Computed values

r2SCAN run on Ga3ZnPt4Sr2 in P-4m2, No. 115 finished: cell volume V = 196.7 Å³, number of atoms in the cell = 10
r2SCAN run on Tm9Ca4H4O8F15 in P21/m, No. 11 finished: unit cell volume = 1010 Å³, number of atoms in the cell = 80